First-principles data

At the r2SCAN+U level, LiZn2Mn3O8 [C2/m] shows a quadrupole coupling size (Zn) of 4.41 MHz and a highest NQR line (Zn) of 1.21 MHz.
At the DFT-r2SCAN level, calcium metavanadate [C2/c] (at 300 K) shows a median speed (heat carriers along the worst direction) of 1.6 km/s.